Calculated properties

A dilute solid solution of thallium in CrB-type YGe was studied in DFT (r2SCAN), where its Tl solution enthalpy equals 0.44 eV, its Tl dissolution enthalpy under solute-saturated conditions equals 0.44 eV and its Tl impurity relaxation volume Ω_rel equals 11.3 Å³.